DFT results

Task: estimate the r2SCAN result for V_{Ta}⁰ (next to 3 Mo, 4 Si and 8 Ta) in MoTa3Si2 [#42] (periodic cell with 36 atoms).
Answer: density of states within about 0.4 eV of the Fermi level 0.611 states/eV per atom

Q: What does PBEsol give for ordered In0.5Ga0.5Bi [#38]?
A: The density of states within about 0.4 eV of the Fermi level is 0.141 states/eV per atom and the energy relative to the I-42d order is 7.521 meV/atom.